{"formula": "xenotime terbium phosphate", "xc": "revPBE+D3", "unit cell volume (24 atoms) [Å³]": 292.8}